Computed values

[r2SCAN] Rh3ZnAl2 intermetallic [P-3m1]: magnetic moment = 0.00 μB per formula unit
[r2SCAN] nickel beryllium hydride (Ni5Be2H2) [I4/mmm]: total spin moment per formula unit = 0.00 μB